Calculated properties

formula; symmetry; case; functional; remark; result
YMg₃AsP₂; P2₁/m, #11; -; r2SCAN+rVV10; -; "volumetric mass density 3.36 g/cc; formation energy ΔE_cp relative to the most competing phases 57 meV/atom; atomization energy per atom 3.90 eV atom⁻¹"
intermetallic Ti₂Ni₂AlBi; I4̄2d, #122; Sb substitutional on Bi (SbBi), in the growth regime where the defect forms most readily; r2SCAN with HSE06 band edges; Its formation energy is below zero at every Fermi level, so either the crystal takes up this defect in bulk, or a competing phase that would limit it isn't listed; formation energy ΔE_f with the Fermi level at the center of the bandgap -0.24 eV
Fm-3m MgS(100) on P-6m2 InSe(0001); -; -; r2SCAN+rVV10; -; "work of separation 0.30 J m⁻²; shortest nearest-neighbor distance across the interface 3.26 angstrom; interface dipole 0.01 eV"
scandium tin arsenide Sc₅Sn₃As; P6₃/mcm, #193; -; DFT (r2SCAN); -; "Drude plasma frequency 1.46 eV; √⟨v_F²⟩ 2.34 ×10⁵ m/s; product of electrical resistivity ρ and carrier mean free path λ 58.2 ×10⁻¹⁶ Ω m²; minimum unscreened plasma frequency 1.46 eV; ω_p,max 1.47 eV; product of resistivity and electron mean free path along the most favourable axis 51.1 ×10⁻¹⁶ Ω m²"
La₃GeS₂; C2/c, #15; -; PET-OMAD-S (machine-learned potential); -; E_f -1.69 eV atom⁻¹
calcium gallium germanide CaGaGe; P6₃/mmc, #194; -; r2SCAN + SOC; The undoped crystal's own electrons and holes change the coefficient by 10 μV/K or more up to 10²¹ per cm³ at 300 K, up to 10²¹ at 600 K and up to 10²¹ at 900 K, and the second set's often at heavier doping and lower temperature too. Those values, of which some even have their sign reversed, hang on the overlap, and on giving electrons and holes the same relaxation time. r2SCAN can close a real gap. HSE06 gives these bands no gap; "Seebeck coefficient S_a of the undoped material at 300 K -14 μV K⁻¹; Seebeck coefficient S_a of the undoped material at 600 K -32 μV K⁻¹; Seebeck coefficient S_a of the undoped material at 900 K -44 μV K⁻¹; undoped c-axis Seebeck coefficient at 600 K -35 μV K⁻¹; undoped c-axis Seebeck coefficient at 900 K -42 μV K⁻¹"
manganese tin sulfide MnSnS₄; P2/m, #10; -; r2SCAN+rVV10; -; bulk modulus K 37 GPa
AlAsSiS; P3m1, #156; -; HSE06+D3(BJ); -; calculated lowest direct bandgap 2.748 eV
ordered Mg₀.₇₅Zn₀.₂₅Se; P4̄3m, #215; -; DFT (r2SCAN); -; phonon thermal conductivity κ_ph in the direction where it is highest, from the Boltzmann equation with r2SCAN at 300 K 16.21 W/m·K
SrLaON; P4/mmm, #123; -; DFT (r2SCAN); -; "main component V_zz of the EFG tensor at N 1.45 ×10²¹ V/m²; asymmetry parameter of the electric field gradient at N 0.00; size of the N NMR quadrupolar coupling C_Q 0.716 MHz; highest-frequency N NQR line 0.537 MHz"
TlInSeI₆; I4̄, #82; -; DFT (PBEsol); doubtful; "orientationally averaged electronic relative permittivity ε_r,∞ 11.02; direction-averaged n(0) 3.320"
thallium manganese titanium sulfide Tl₂Mn₂TiS₆; C2/m, #12; -; DFT (r2SCAN); -; "mean Bader basin volume V_Bader of Tl 29.2 Å³; mean Bader basin volume V_Bader of Mn 10.0 Å³; mean Bader basin volume V_Bader of Ti 8.9 Å³; mean Bader basin volume V_Bader of S 25.6 Å³"